BaMg2PdGa (P4/mmm) by r²SCAN -> saturation magnetisation μ_0M_s 0.079 T, Fermi-level spin polarization 3 %
Mn2Ag2AsS6 (C2/m), C2/m order with 56% unlike pairs by PBEsol+DMFT (remark: doubtful: the cells may differ in a second way, such as a distortion that only some of them made, so their differences needn't come from the stated change) -> maximum long-time d-shell magnetic moment in the paramagnetic phase 2.988 μ_B, maximum instantaneous local moment of a d shell 3.265 μ_B